r2SCAN+rVV10 and r2SCAN run on POF (space group P21) finished: C11 = 22.0 GPa, C12 = 0.7 GPa, C13 = 4.0 GPa, C22 = 48.4 GPa, C23 = 11.0 GPa, C33 = 21.5 GPa